DFT results

r2SCAN gives the (1-22) surface of Pd2Ag5Au2 (space group P-1) a work function of 4.71 eV.

r2SCAN gives the (01-12) surface of ZrCo3B2 (space group R-3m) (ending in half a plane of Co over Zr) a work function of 4.13 eV.